Within r2SCAN, CeBe13 [Fm-3c, No. 226] is found to have a CIE 1976 lightness of 74, a colour parameter a* of 1, a CIELAB b* (+ yellow, − blue) of -3 and a CIELAB chroma of 3. Sc3Rh4Ge [P4/mmm, No. 123] was studied in r2SCAN, where its CIE 1976 lightness equals 70, its colour parameter a* equals 5, its CIELAB b* (+ yellow, − blue) equals 3 and its CIELAB chroma equals 6. Within r2SCAN, NbFe4In [F-43m, No. 216] is found to have a CIE 1976 lightness of 79, a colour parameter a* of -1, a CIELAB b* (+ yellow, − blue) of 2 and a CIELAB chroma of 2. Within r2SCAN+rVV10, WMoTeSe2S [P3m1] is found to have a CIE 1976 lightness of 71, a colour parameter a* of -1, a CIELAB b* (+ yellow, − blue) of -2 and a CIELAB chroma of 2.